First-principles data

r2SCAN+rVV10 gives FeO(OH) (space group R3m, rhombohedral) a unit-cell volume (hexagonal axes) of 110.9 Å³ and a number of formula units Z of 3.
LDA predicts that ZrIrSi (space group Pnma, orthorhombic) has a unit-cell volume (Z = 4) of 186.0 Å³.
r2SCAN gives PtNi$_{4}$Si$_{10}$ (space group Immm, orthorhombic) a unit-cell volume of 409.0 Å³ and a number of atoms in the cell of 30.
HSE06 gives CsSn$_{2}$Br$_{5}$ (space group I4/mcm, tetragonal) a unit-cell volume (32 atoms) of 1181 Å³ and a volume per atom of 36.91 Å³.
MACE-MPA-0 (machine-learned potential) predicts that GaAlPAs (space group R3m, rhombohedral) has a unit-cell volume (hexagonal axes) of 265.1 Å³, a number of formula units Z of 3 and a volume per atom of 22.09 Å³.
EAM (force field) gives Mg3Zr4 (space group I4/mmm) a unit-cell volume (Z = 2) of 312.8 Å³.
PBE predicts that CdBeSSe (space group Cm, monoclinic) has a unit-cell volume (Z = 6) of 511.0 Å³ and a volume per atom of 21.29 Å³.
PET-MAD-S 1.6 (machine-learned potential) gives Al$_{4}$C$_{2}$Ge (space group R3m, rhombohedral) a unit-cell volume (hexagonal axes) of 293.8 Å³ and a number of atoms in the cell of 21.
PBEsol gives Ag$_{5}$Au (space group Pmmm, orthorhombic) a unit-cell volume of 100.1 Å³ and a number of formula units Z of 1.
r2SCAN gives Ba$_{8}$CuGa$_{2}$ (space group C2/m, monoclinic) a unit-cell volume of 955.0 Å³ and a number of atoms in the cell of 22.
SOGGA gives Ca2IrCuC (space group P4/mmm) a unit-cell volume of 95.07 Å³, a number of atoms in the cell of 5 and a volume per atom of 19.01 Å³.
optB86b-vdW predicts that NaBi$_{3}$S$_{4}$ (space group C2/m, monoclinic) has a unit-cell volume of 393.9 Å³ and a number of atoms in the cell of 16.
PBE gives SnSi$_{4}$C$_{2}$Ge$_{3}$ (space group Cm, monoclinic) a unit-cell volume (20 atoms) of 348.3 Å³ and a volume per atom of 17.42 Å³.
PBEsol predicts that Li$_{8}$Rh$_{4}$AlGa$_{3}$ (space group P-43m, cubic) has a unit-cell volume of 210.7 Å³, a number of atoms in the cell of 16 and a volume per atom of 13.17 Å³.
r2SCAN+U predicts that Sr4CoSbO8 (space group Cmmm) has a unit-cell volume of 394.2 Å³, a number of atoms in the cell of 28 and a volume per atom of 14.08 Å³.
PET-OMat-S (machine-learned potential) gives InGaO3 (space group Cm) a unit-cell volume of 254.3 Å³, a number of atoms in the cell of 20 and a volume per atom of 12.72 Å³.